DFT results

formula & space group & theory & result & experiment \\
\hline
Y2Ru & I4/mcm, no. 140 & DFT (r2SCAN) & G-modulus 23.7 GPa; elastic modulus (E) 64.5 GPa; lateral contraction ratio ν 0.36; crystallographic density D_x 6.32 g/cm³; K 78.0 GPa; universal anisotropic index 3.6 & - \\
LaZrNi8B2 & P6/mmm, no. 191 & DFT (r2SCAN) & G-modulus 81.7 GPa; elastic modulus (E) 212 GPa; lateral contraction ratio ν 0.30; crystallographic density D_x 8.20 g/cm³; K 176 GPa; universal anisotropic index 0.02 & - \\
Sc4SnSbTe2 & P2/m, no. 10 & r2SCAN+rVV10 & G-modulus 41.0 GPa; elastic modulus (E) 102 GPa; lateral contraction ratio ν 0.25; crystallographic density D_x 5.54 g/cm³; K 67.8 GPa; universal anisotropic index 0.92 & - \\
Pt6SnBi & P4/mmm & DFT (r2SCAN) & G-modulus 37.3 GPa; elastic modulus (E) 105 GPa; lateral contraction ratio ν 0.41; crystallographic density D_x 18.3 g/cm³; K 196 GPa; universal anisotropic index 0.09 & - \\
RbIn9As8Te2 & P-4m2, no. 115 & r2SCAN+rVV10 & G-modulus 23 GPa; elastic modulus (E) 59 GPa & - \\
Sr2PdSnO6 & P2_1/c, no. 14 & DFT (r2SCAN) & G-modulus 72.2 GPa; elastic modulus (E) 188 GPa; lateral contraction ratio ν 0.30; crystallographic density D_x 6.46 g/cm³; K 159 GPa; universal anisotropic index 0.11 & - \\
Sc2HfB6 & P6/mmm & DFT (r2SCAN) & G-modulus 224 GPa; elastic modulus (E) 499 GPa; lateral contraction ratio ν 0.12; crystallographic density D_x 6.17 g/cm³; K 215 GPa; universal anisotropic index 0.08 & - \\
Pd4Ag3 & I4/mmm & DFT (r2SCAN) & G-modulus 48.3 GPa; elastic modulus (E) 130 GPa; lateral contraction ratio ν 0.35; crystallographic density D_x 11.2 g/cm³; K 145 GPa; universal anisotropic index 1.1 & - \\
Zr2Nb4Mn7 & R-3m, no. 166 & DFT (r2SCAN) & G-modulus 78 GPa; elastic modulus (E) 188 GPa & - \\
ScAlGe & Cmcm, no. 63 & DFT (r2SCAN) & G-modulus 62.6 GPa; elastic modulus (E) 154 GPa; lateral contraction ratio ν 0.23; crystallographic density D_x 4.48 g/cm³; K 95.8 GPa; universal anisotropic index 0.35 & - \\
karrooite (MgTi2O5) & Cmcm, no. 63 & DFT (r2SCAN) & G-modulus 79.3 GPa; elastic modulus (E) 207 GPa & Young's modulus 250 GPa (298 K) \\
MgNiMn3O8 & R-3m, no. 166 & r2SCAN+U & G-modulus 74.3 GPa; elastic modulus (E) 184 GPa; lateral contraction ratio ν 0.24; crystallographic density D_x 4.47 g/cm³; K 110 GPa; universal anisotropic index 1.3 & - \\
Ca2PdN & Cmcm, no. 63 & DFT (r2SCAN) & G-modulus 28.9 GPa; elastic modulus (E) 75.0 GPa; lateral contraction ratio ν 0.30; crystallographic density D_x 4.40 g/cm³; K 61.7 GPa; universal anisotropic index 0.40 & - \\
cubic Rb2TiF6 & Fm-3m, no. 225 & DFT (r2SCAN) & G-modulus 8.0 GPa; elastic modulus (E) 21.1 GPa; lateral contraction ratio ν 0.32; crystallographic density D_x 3.51 g/cm³; K 19.4 GPa; universal anisotropic index 0.03 & Rb2TiF6 (P-3m1): density 3.6 g/cm³ \\
Pd9InSn2 & P4/mmm, no. 123 & DFT (r2SCAN) & G-modulus 47.7 GPa; elastic modulus (E) 131 GPa; lateral contraction ratio ν 0.37; crystallographic density D_x 11.3 g/cm³; K 164 GPa; universal anisotropic index 1.4 & - \\
CaGaAlSe4 & P4/nbm, no. 125 & r2SCAN+rVV10 & G-modulus 23 GPa; elastic modulus (E) 58 GPa & - \\